Computed values

dhcp Pd by PBE => conventional cell volume 61.54 Å³, number of atoms in the cell 4
orthorhombic Au8In5Ni [Amm2, no. 38] by PBEsol => conventional cell volume 510.5 Å³, number of atoms in the cell 28
orthorhombic GeHf2O8Sn [Cmmm, no. 65] by PET-MAD-S 1.6 (machine-learned potential) => conventional cell volume 278.4 Å³, number of atoms in the cell 24
Mo3Cu2Al3 [P3m1] by r2SCAN => conventional cell volume 122.6 Å³, number of atoms in the cell 8
monoclinic Al6Co4NiPt [C2/m, no. 12] by r2SCAN+rVV10 => conventional cell volume 287.4 Å³, number of formula units Z 2
cubic AgAu4Pd [F-43m, no. 216] by SevenNet-l3i5 (machine-learned potential) => conventional cell volume 458.5 Å³, number of formula units Z 4, volume per atom 19.10 Å³
L12 Al3Ti [Pm-3m, no. 221] by MS-B86bl => conventional cell volume (4 atoms) 63.20 Å³
monoclinic Al3Cu8 [C2/m, no. 12] by r2SCAN => conventional cell volume 267.0 Å³, number of atoms in the cell 22, volume per atom 12.14 Å³